First-principles data

With r2SCAN meta-GGA, we obtain for NbFe2B4 (Immm) a D_calc of 6.77 g/cm^3, an energy above the convex hull of competing phases of 33 meV per atom, a cohesive energy of 6.24 eV atom⁻¹ and an electronic density of states at the Fermi level N(EF) of 0.32 per eV per atom. With r2SCAN meta-GGA, we obtain for B₂SeSnV₄ (P6̄m2, no. 187) a D_calc of 6.645 g/cm^3, a mean nearest-neighbour (NN) spacing of 2.260 Å, a lattice constant a of 3.185 Å, a cell length c of 12.04 Å and a mean B-site bond distance (CN = 6) of 2.126 Å. Calculations on Hf4Zr2GaSb2 (Amm2) with r2SCAN meta-GGA yield a D_calc of 10.44 g/cm^3, a mean nearest-neighbour (NN) spacing of 2.842 Å, a lattice constant a of 3.908 Å, a unit-cell edge length b of 13.04 Å, a cell length c of 7.549 Å and an avg. distance from Hf to its 11 NNs of 3.108 Å. With r2SCAN meta-GGA, we obtain for CuLa₃Ni₈ (R3m, no. 160) a D_calc of 8.71 g/cm^3. With r2SCAN meta-GGA, we obtain for Ag2GaAlS4 (I-4) a D_calc of 4.28 g/cm^3, an energy above the convex hull of competing phases of 1 meV per atom and a cohesive energy of 3.77 eV atom⁻¹. With r2SCAN meta-GGA, we obtain for B₂Pt₃Th (Cmmm, no. 65) (spin-unpolarized) a D_calc of 15.78 g/cm^3, a cohesive energy of 6.41 eV atom⁻¹ and an electronic density of states at the Fermi level N(EF) of 0.569 per eV per atom. With r2SCAN meta-GGA, we obtain for Be3ZnTe4 (P-43m) a D_calc of 5.195 g/cm^3, a mean nearest-neighbour (NN) spacing of 2.486 Å, a lattice constant a of 5.776 Å, an avg. distance from Zn to its 4 NNs of 2.597 Å and an avg. distance from Be to its 4 NNs of 2.471 Å. Calculations on glassy Te₅₂Sb₄₈ with r2SCAN+rVV10 (remark: a learned potential made the glass) yield a material density of 5.86 g/cm^3. With r2SCAN meta-GGA, we obtain for Ta4Pt4SiGe3 (Pm) a D_calc of 15.34 g/cm^3, a mean nearest-neighbour (NN) spacing of 2.500 Å, a lattice constant a of 6.518 Å, a unit-cell edge length b of 3.841 Å, a cell length c of 7.568 Å and a β (conventional cell) of 90.39 deg. Calculations on Al₂CuTi (P4mm, no. 99) with r2SCAN meta-GGA yield a D_calc of 4.672 g/cm^3, a mean nearest-neighbour (NN) spacing of 2.611 Å, a lattice constant a of 2.962 Å, a cell length c of 6.699 Å and a mean Cu-site bond distance (CN = 12) of 2.728 Å. Calculations on B₂Ni₃Ta₄ (P6̄2m, no. 189) with r2SCAN meta-GGA yield a D_calc of 13.38 g/cm^3, an energy above the convex hull of competing phases of 426 meV per atom, a cohesive energy of 6.60 eV atom⁻¹ and an electronic density of states at the Fermi level N(EF) of 0.64 per eV per atom. Calculations on amorphous Al62Si38 oxide with r2SCAN+rVV10 (remark: a learned potential made the glass) yield a material density of 2.73 g/cm^3. Calculations on Nd2Ni2Ga (Immm) with r2SCAN meta-GGA yield a D_calc of 8.05 g/cm^3, an energy above the convex hull of competing phases of 1 meV per atom and an electronic density of states at the Fermi level N(EF) of 0.70 per eV per atom. Calculations on AsBiRb₂Sn₂ (P3m1, no. 156) with r2SCAN meta-GGA yield a D_calc of 5.113 g/cm^3, a mean nearest-neighbour (NN) spacing of 3.120 Å, a lattice constant a of 4.387 Å, a cell length c of 13.49 Å and a mean As-site bond distance (CN = 3) of 2.815 Å. When F4V (P21/c) is measured, the density is 3.15 g/cm³ (293 K, pyknometry). With r2SCAN+D3(BJ), we obtain for F₄V (P2₁/c, no. 14) (spin-unpolarized) a D_calc of 3.624 g/cm^3 and a mean nearest-neighbour (NN) spacing of 1.806 Å. With r2SCAN meta-GGA, we obtain for antiperovskite CNi₃Zn ((001) in-plane biaxial strain of -0.8%) a D_calc of 8.182 g/cm^3, a mean nearest-neighbour (NN) spacing of 2.009 Å, a shortest Zn–X distance (X in the first shell) of 2.618 Å, a distance from zinc to the furthest atom in its first coordination sphere of 2.636 Å and an out-of-plane strain ε⊥ for the (001) orientation of 0.573 %.